Calculated properties

crystal  space group  functional  remark  result
WTe3O12  R-3c  HSE06  -  magnetic moment 0.00 μB/formula unit
Ni2 Rh1 Zn2  Cmmm, no. 65  r2SCAN  the magnetic order is undecided  magnetic moment 0.84 μB per formula unit
Li48 Mo1 N1 O22  Pm, no. 6  r2SCAN  -  magnetic moment per formula unit 0.00 μB
6H-BaRuO3  P63/mmc  r2SCAN  -  net magnetisation 2.0 μB per formula unit
Ni2 O6 Sb1 Sc1  R3, no. 146  r²SCAN+U  -  total magnetic moment 0.00 μB/formula unit
Ac2 As1 Bi1  R3̄m, no. 166  r²SCAN+rVV10  -  total magnetic moment 0.00 μB per formula unit
Fe5 W3  P4/mmm, no. 123  WC  another spin order may be lower  net magnetisation 9.26 μB per formula unit
Ca3VO4  I4/mmm  r²SCAN+U  -  total magnetic moment per formula unit 0.00 Bohr magnetons
SmPt2In7  I4/mmm  r2SCAN  4f moments left out  net magnetic moment 0.00 μB per formula unit
Fe2 Ni7 Pd3  Cmmm, no. 65  PBEsol  another spin order may be lower  total magnetic moment per formula unit 11.37 μB
Ge1 La1 Mn4 Nd1 Si3  Amm2, no. 38  r2SCAN  4f moments left out  total magnetic moment 0.00 μB/formula unit
Cl6 H4 N1 Re1  C2/c, no. 15  r²SCAN+rVV10  -  total magnetic moment 2.00 μB/formula unit
K1 La1 Te4 Th2  R3̄m, no. 166  r2SCAN  -  magnetic moment per formula unit 0.00 μB
Pd1 Sm1 Sn1  Pnma, no. 62  r2SCAN  4f moments left out  total spin moment 0.00 μB per formula unit
Br6 Te1 Tl2  P4/mnc, no. 128  r²SCAN+rVV10  -  net magnetisation 0.00 μB per formula unit
SiP  P63/mmc  r²SCAN+rVV10  -  magnetic moment 0.00 μB per formula unit
MgNi2P2  I4/mmm  r2SCAN  -  total magnetic moment 0.00 μB per formula unit
Y2Hf3N6  C2/m  HSE06  -  total spin moment 0.00 μB per formula unit
ScPt2Ga4  R-3m  r2SCAN  -  net moment 0.00 μB/formula unit
Ag1 Co1 Cu2  Pmm2, no. 25  PBEsol  another spin order may be lower  total spin moment 1.62 μB/formula unit
Al1 H2 O6 P2 Rb1  P3̄m1, no. 164  r2SCAN  -  net moment 0.00 μB/formula unit
Fe2 Ge1 Ni9  P4/mmm, no. 123  r²SCAN+rVV10  another spin order may be lower  magnetic moment 11.48 μB per formula unit
Bi1 Sb2 Te1  P3̄m1, no. 164  r2SCAN  -  total spin moment per formula unit 0.00 μB
As2 Cs1 S7 V1  C2, no. 5  HSE06  another spin order may be lower  total magnetic moment 2.00 μB per formula unit
NiMnS2  P-3m1  r2SCAN  -  net magnetisation 3.0 μB per formula unit
Mn3 O1  P4/nmm, no. 129  r2SCAN  the magnetic order is undecided  magnetic moment per formula unit 4.45 μB
MgHf4N2S4  P2/m  r2SCAN  -  magnetic moment 0.00 μB per formula unit
Se8 V1 Zr3  R3̄m, no. 166  vdW-DF  another spin order may be lower  total spin moment 1.18 μB per formula unit
Cu2 S4 Sn1 Tl2  Ibam, no. 72  r2SCAN  -  magnetic moment 0.00 μB per formula unit
Fe1 Ir4 Ru4  I4/mmm, no. 139  r2SCAN  -  magnetic moment 1.9 μB per formula unit
C2 La1 Sc1  Pm, no. 6  r²SCAN+rVV10  the magnetic order is undecided  net magnetisation 0.4 μB per formula unit
C15 CaIr₂  -  r2SCAN  -  net moment 0.4 μB/formula unit